compound	space group	case	theory	frequency of the lowest Γ-point optical mode (negative values denote imaginary frequencies) [cm-1]
CdSbO2F	P21/m	+1% biaxial strain in the (100) plane	HSE06+D3(BJ)	-25.47